First-principles data

Compound	Symmetry	Functional	Electronic heat capacity coefficient γ [mJ/(mol K²)]
tetragonal VRhNiZn	P4mm	PBEsol+DMFT	11.816